First-principles data

[r²SCAN+U] tetragonal AlFeSr2O6 in P4/mmm: unscreened Drude plasma frequency ħω_p = 2.93 eV, minimum principal-axis bare plasma energy ħω_p,min = 1.82 eV, lowest bulk plasmon energy = 3.90 eV, width Δ(ħω) of the transparency band above the plasmon = 0.00 eV, fraction of incident sunlight absorbed by an opaque specimen = 67 %, light transmittance τv of a 10 nm layer = 64 %
[DFT (r2SCAN)] La2O2Te in I4/mmm: effective mass of electrons = 1.80 m₀
[DFT (r2SCAN)] orthorhombic AuRh5Sc6 in Cmmm: C_abs/V of a small sphere in water (400–700 nm) = 23 μm²/μm³, C_abs/V of a small sphere in water (700–1350 nm) = 6.5 μm²/μm³
[r²SCAN+U+rVV10] triclinic SnFe2RbBr8 in P1: net magnetization = 0.00 μB/atom
[DFT (PBEsol)] tetragonal Cu2Ta3 in I4/mmm: lowest zone-center optical phonon frequency (negative if imaginary) = 98.48 cm^-1, ab-plane electron-phonon resistivity at room temperature = 17.05 μΩ·cm, 300 K lattice-scattering resistivity along c = 40.50 μΩ·cm, electron-phonon coupling strength λ = 0.447, mean free path of electrons at room temperature = 5.752 nm
[DFT (r2SCAN)] cubic PtAgO3 in Fd-3m: orbital-resolved DOS at EF for Ag 4d (eV⁻¹ per Ag atom) = 0.45, orbital-resolved DOS at EF for Pt 5d (eV⁻¹ per Pt atom) = 0.68, orbital-resolved DOS at EF for O 2p (eV⁻¹ per O atom) = 0.48
[DFT (r2SCAN)] monoclinic GaAc2Si in P2_1/m: Ac 6d orbital occupancy per atom = 2.2, barycentre of the filled part of the Ac 6d band referenced to the Fermi energy = -2.00 eV, Ac 5f orbital occupancy per atom = 0.3, barycentre of the filled part of the Ac 5f band referenced to the Fermi energy = -2.39 eV, Ga 4s orbital occupancy per atom = 1.1, barycentre of the filled part of the Ga 4s band referenced to the Fermi energy = -6.20 eV
[DFT (r2SCAN)] MgCu4Al in F-43m: mean Mg Bader volume = 5.7 Å³, mean Cu Bader volume = 15.1 Å³, mean Al Bader volume = 14.1 Å³
[DFT (r2SCAN)] orthorhombic Ti3N in Cmmm: formation energy per atom = -1.07 eV per atom
[mBEEF] tetragonal AlY2CaO in P4/mmm: volume = 21.6 Å3/atom
[r²SCAN with HSE06 band edges] ZnSO4 in Pnma, N on O's site, site 4c at 0.35 0.25 0.45 (remark: By its imaginary polar vibration the perfect crystal would distort at 0 K, and these numbers are for the undistorted form): no. of unpaired electrons for defect charge +1 = 2, no. of unpaired electrons for defect charge 0 = 1, no. of unpaired electrons for defect charge -1 = 0.00
[MACE-MPA-0 (machine-learned potential)] monoclinic BiAuO2 in C2/m: formation energy per atom = -0.84 eV per atom